Calculated properties

With r²SCAN+rVV10, we obtain for Y₃SbSe₂ (P-3m1) a colour parameter L* of 57, an a* of -1, a CIELAB b* of 0.00 and a CIE 1976 a,b chroma of 1. Calculations on HfNbGe (I4/mmm) with r²SCAN yield a colour parameter L* of 79, an a* of -2, a CIELAB b* of 4 and a CIE 1976 a,b chroma of 5. Calculations on Sc3Ni2Al (P4/mmm) with r²SCAN yield a colour parameter L* of 72, an a* of 1, a CIELAB b* of 1 and a CIE 1976 a,b chroma of 2. With r²SCAN, we obtain for CaPt₂In₂ intermetallic (P2₁/m) a colour parameter L* of 82, an a* of 1, a CIELAB b* of 5 and a CIE 1976 a,b chroma of 5. Calculations on Nb3NiSi3 (C2/m) with r²SCAN yield a colour parameter L* of 76, an a* of 1, a CIELAB b* of 3 and a CIE 1976 a,b chroma of 3. Calculations on Pt₅TlSi (platinum thallium silicide) (P4/mmm) with r²SCAN yield a colour parameter L* of 82, an a* of -1 and a CIE 1976 a,b chroma of 1. With r²SCAN, we obtain for ScCuIn intermetallic (P-6m2) a colour parameter L* of 74, an a* of 6, a CIELAB b* of 9 and a CIE 1976 a,b chroma of 11. With r²SCAN, we obtain for Ti2CrB6 (P6/mmm) a colour parameter L* of 77, an a* of -1, a CIELAB b* of 2 and a CIE 1976 a,b chroma of 3. Calculations on La₈Ir₃PTe₄ (R-3m) with r²SCAN+rVV10 yield a colour parameter L* of 69, an a* of -2, a CIELAB b* of -7 and a CIE 1976 a,b chroma of 7. With r²SCAN, we obtain for V₆RuGe (vanadium ruthenium germanide) (Pm-3) a colour parameter L* of 84, an a* of -2, a CIELAB b* of 3 and a CIE 1976 a,b chroma of 4. With r²SCAN, we obtain for ZrPd4Zn5 (P4/mmm) a colour parameter L* of 80, an a* of 3, a CIELAB b* of 12 and a CIE 1976 a,b chroma of 13. Calculations on Sr₂Sb₂Te (I4/mmm) with r²SCAN+rVV10 yield a colour parameter L* of 73, an a* of 10, a CIELAB b* of 34 and a CIE 1976 a,b chroma of 36.